{"compound": "BST 50/50", "space_group": "Imm2", "method": "PBEsol", "volume of the conventional unit cell (20 atoms) [Å³]": 245.2, "volume per atom [Å³]": 12.26}